Within DFT (r2SCAN), a-Al₂O₃ with an Os₃Ta overlayer (remark: a learned potential made the glass; this method failed a lab check: effective work function on HfO₂) is found to have an effective work function (EWF) of 4.481 eV.

Within DFT (r2SCAN), a-Al₂O₃ with a PtTl overlayer (remark: a learned potential made the glass; this method failed a lab check: effective work function on HfO₂) is found to have an effective work function (EWF) of 4.223 eV.

a-ZrO₂ with a crystalline ScTiN₂ overlayer was studied in DFT (r2SCAN) (remark: a learned potential made the glass; this method failed its lab check), where its effective work function (EWF) equals 3.809 eV.

a-ZrO₂ with a crystalline TiWC₂ overlayer was studied in DFT (r2SCAN) (remark: a learned potential made the glass; this method failed its lab check), where its effective work function (EWF) equals 4.256 eV.

Within DFT (r2SCAN), Mo3Sc on amorphous ZrO2 (remark: a learned potential made the glass; this method failed a lab check: effective work function on HfO₂) is found to have an effective work function (EWF) of 3.701 eV.

Within DFT (r2SCAN), a-ZrO₂ with a crystalline Rh₃Hf overlayer, with 2 O/nm² at the interface (remark: a learned potential made the glass; this method failed its lab check) is found to have an effective work function (EWF) of 4.334 eV.

Within DFT (r2SCAN), a-HfO₂ with a largely disordered CaRh overlayer, with 7 O/nm² at the interface (remark: a learned potential made the glass; this method failed its lab check) is found to have an effective work function (EWF) of 3.670 eV.

a-ZrO₂ with a crystalline PdRe overlayer was studied in DFT (r2SCAN) (remark: a learned potential made the glass; this method failed its lab check), where its effective work function (EWF) equals 4.364 eV.

Within DFT (r2SCAN), a-ZrO₂ with a W₃Ca overlayer (remark: a learned potential made the glass; this method failed a lab check: effective work function on HfO₂) is found to have an effective work function (EWF) of 3.55 eV.

a-ZrO₂ with a Ti₃Ir overlayer was studied in DFT (r2SCAN) (remark: a learned potential made the glass; this method failed a lab check: effective work function on HfO₂), where its effective work function (EWF) equals 3.707 eV.

crystalline Cr3Hf on amorphous HfO2 with 2 O/nm² between them was studied in DFT (r2SCAN) (remark: a learned potential made the glass; this method failed its lab check), where its effective work function (EWF) equals 3.876 eV.

Within DFT (r2SCAN), a-HfSiO₄ with a HfLa overlayer (remark: a learned potential made the glass; this method failed a lab check: effective work function on HfO₂) is found to have an effective work function (EWF) of 3.72 eV.